Simulation summary

## Ruddlesden-Popper Sr2SnO4 [I4/mmm], self-trapped electron
r2SCAN results
remark: no self-trapped carrier was found
energy gain upon self-trapping: 0.00 eV

## monoclinic rubidium bismuth chromium oxide RbBiCr₄O₁₄ [P2₁/c], self-trapped hole polaron
r2SCAN results
energy gain upon self-trapping: 0.52 eV
level position above the VBM: 1.33 eV
distortion energy E_dist: 0.81 eV
hopping barrier: 0.27 eV

## cuspidine (Ca₄Si₂O₇F₂), self-trapped hole polaron
r2SCAN results
energy gain upon self-trapping: 1.17 eV
level position above the VBM: 2.74 eV
distortion energy E_dist: 1.57 eV

## orthorhombic Sm(SeO₃)Cl [Pnma], self-trapped hole polaron
r2SCAN results
energy gain upon self-trapping: 0.77 eV
level position above the VBM: 1.90 eV
distortion energy E_dist: 1.13 eV

## orthorhombic cadmium zinc sulfide CdZnS₂ [Pmc2₁], self-localized electron
r2SCAN results
remark: no self-trapped carrier was found
energy gain upon self-trapping: 0.00 eV

## TlGeS2 [Pnma], self-trapped electron
r2SCAN+rVV10 results
remark: no self-trapped carrier was found
energy gain upon self-trapping: 0.00 eV

## monoclinic Tl₃BS₃ [P2₁/m], self-localized electron
r2SCAN results
remark: no self-trapped carrier was found
energy gain upon self-trapping: 0.00 eV

## rhombohedral BaZrO₃ (barium zirconate) [R-3c], self-localized electron
r2SCAN results
remark: no self-trapped carrier was found
energy gain upon self-trapping: 0.00 eV

## orthorhombic barium yttrium copper selenide BaYCuSe₃ [Cmcm], self-localized electron
r2SCAN+rVV10 results
remark: no self-trapped carrier was found
energy gain upon self-trapping: 0.00 eV

## orthorhombic Ge₂SeS [Pmc2₁], self-localized electron
r2SCAN+rVV10 results
remark: no self-trapped carrier was found
energy gain upon self-trapping: 0.00 eV

## trigonal AlSnSbO₆ [P-31c], self-localized electron
r2SCAN results
remark: no self-trapped carrier was found
energy gain upon self-trapping: 0.00 eV

## Zn3SeS2 [Cc], self-trapped electron
r2SCAN results
remark: no self-trapped carrier was found
energy gain upon self-trapping: 0.00 eV

## tetragonal Na₂Li(NH₂)₃ [P4₂/m], self-trapped hole polaron
r2SCAN results
energy gain upon self-trapping: 0.92 eV
level position above the VBM: 2.34 eV
distortion energy E_dist: 1.42 eV
hopping barrier: 0.36 eV

## tetragonal copper magnesium indium sulfide CuMg₂InS₄ [I-42m], self-localized electron
r2SCAN results
remark: no self-trapped carrier was found
energy gain upon self-trapping: 0.00 eV

## rhombohedral Y₆SeO₁₂ [R-3], self-trapped hole polaron
r2SCAN results
energy gain upon self-trapping: 0.72 eV
level position above the VBM: 1.89 eV
distortion energy E_dist: 1.17 eV

## trigonal magnesium aluminum sulfide Mg₂Al₂S₅ [P-3m1], self-trapped hole polaron
r2SCAN+rVV10 results
energy gain upon self-trapping: 0.12 eV
level position above the VBM: 0.56 eV
distortion energy E_dist: 0.44 eV

## triclinic Pb₄Zr₃TiO₁₂ (PZT 75/25) [P1], self-localized electron
r2SCAN results
energy gain upon self-trapping: 0.60 eV
E_c − E_t: 1.40 eV
distortion energy E_dist: 0.80 eV

## Sr2MgSb2 [Cmc21], self-trapped electron
r2SCAN+rVV10 results
remark: no self-trapped carrier was found
energy gain upon self-trapping: 0.00 eV

## chalcopyrite CuBSe₂, self-localized electron
r2SCAN results
remark: no self-trapped carrier was found
energy gain upon self-trapping: 0.00 eV

## monoclinic SrAl₄O₇ (strontium dialuminate) [C2/c], self-trapped hole polaron
r2SCAN results
energy gain upon self-trapping: 0.90 eV
level position above the VBM: 2.41 eV
distortion energy E_dist: 1.51 eV

## monoclinic TeO₂ (tellurium dioxide) [C2/c], self-localized electron
r2SCAN+rVV10 results
energy gain upon self-trapping: 0.29 eV
E_c − E_t: 1.85 eV
distortion energy E_dist: 1.56 eV